Calculated properties

[r2SCAN meta-GGA] TiTaO4 in I-4m2: volume of the unit cell (Z = 2) = 150.6 Å³, volume per atom = 12.55 Å³
[r2SCAN+U] PuAgK2Cl6 in P2_1/c: volume of the unit cell (20 atoms) = 575.2 Å³
[r2SCANh] Ag32AsO16N15S8 in P1: volume of the unit cell (Z = 1) = 1114 Å³
[r2SCAN+rVV10] WAs2 in C2/m: volume of the unit cell (Z = 4) = 202.1 Å³
[GGA-PBEsol] CaMg5SnGeO2 in Amm2: volume of the unit cell (Z = 2) = 331.2 Å³
[SevenNet-0 (machine-learned potential)] Ga2O3 in R3m: volume of the unit cell (hexagonal axes) = 158.7 Å³, number of atoms in the cell = 15
[PBE0] CrIn2N3 in C2/m: volume of the unit cell = 137.0 Å³, number of formula units Z = 2
[GGA-PBE] NbY in Pm-3m: volume of the unit cell (2 atoms) = 46.97 Å³, volume per atom = 23.49 Å³
[GGA-PBEsol] GaIn3SbAs3 in Pmm2: volume of the unit cell = 226.7 Å³, number of atoms in the cell = 8
[r2SCAN meta-GGA] MgGeN2 in P4_12_12: volume of the unit cell (16 atoms) = 193.8 Å³
[r2SCAN+U] Ce2O2BrCl in P4mm: volume of the unit cell = 121.4 Å³, number of formula units Z = 1
[r2SCAN meta-GGA] Hf3N in P6_3/mmc: volume of the unit cell = 137.8 Å³, number of formula units Z = 2
[GGA-PBEsol] Ga3Ba3Si2AsO14 in P321: volume of the unit cell = 310.7 Å³, number of atoms in the cell = 23
[PET-MAD-S 1.6+D3(BJ) (machine-learned potential)] Fe2P-type BaI2: volume of the unit cell (Z = 3) = 371.8 Å³
[GGA-PBE] Ru3Mo2 in R-3m: volume of the unit cell (hexagonal axes) = 219.8 Å³, number of formula units Z = 3
[r2SCAN meta-GGA] pyrochlore In2Pt2O7: volume of the unit cell = 998.8 Å³, number of formula units Z = 8
[MACE-MPA-0 (machine-learned potential)] SnSiGeO6 in P1: volume of the unit cell = 137.4 Å³, number of formula units Z = 1, volume per atom = 15.26 Å³
[r2SCAN meta-GGA] Sr2Fe4GeP3 in Amm2: volume of the unit cell = 362.8 Å³, number of atoms in the cell = 20
[r2SCAN+rVV10] Sb4SeS5 in Pmn2_1: volume of the unit cell = 502.0 Å³, number of atoms in the cell = 20
[GGA-PBE] SiSn in P-6m2: volume of the unit cell = 220.4 Å³, number of atoms in the cell = 8
[GGA-PBE] AlLaPAs in Pmm2: volume of the unit cell (12 atoms) = 349.4 Å³
[WC] Nb3TaZn2Ge4Sb2 in I4mm: volume of the unit cell = 437.3 Å³, number of formula units Z = 2
[r2SCAN meta-GGA] YInGa2O6 in P-3m1: volume of the unit cell = 119.3 Å³, number of atoms in the cell = 10, volume per atom = 11.93 Å³
[r2SCAN+U+rVV10] VNbK2Cl6 in C2/m: volume of the unit cell (Z = 2) = 498.2 Å³, volume per atom = 24.91 Å³
[GGA-PBEsol] AlSc2N3 in Immm: volume of the unit cell (Z = 2) = 123.9 Å³, volume per atom = 10.32 Å³
[CHGNet 0.3.0 (machine-learned potential)] double perovskite UZnBa2O6: volume of the unit cell = 611.9 Å³, number of formula units Z = 4
[r2SCAN meta-GGA] ZnAl2SnSb4 in P-42m: volume of the unit cell (8 atoms) = 243.8 Å³, volume per atom = 30.47 Å³
[r2SCAN+rVV10] NbCu3Te3S in R3m: volume of the unit cell (hexagonal axes) = 584.9 Å³, number of atoms in the cell = 24
[r2SCAN meta-GGA] CO2 in P6_222: volume of the unit cell = 72.20 Å³, number of formula units Z = 3
[PET-OMat-S (machine-learned potential)] MgCaTe2 in P-4m2: volume of the unit cell (Z = 1) = 157.9 Å³
[BEEF-vdW] SnSe in R-3m (remark: doubtful: it relaxed to a cell whose proportions differ from the given one's by over 8%): volume of the unit cell (hexagonal axes) = 398.0 Å³, number of formula units Z = 6, volume per atom = 33.17 Å³
[r2SCAN+D4] (C4H8O2)(Br2) in C2/m: volume of the unit cell (32 atoms) = 350.1 Å³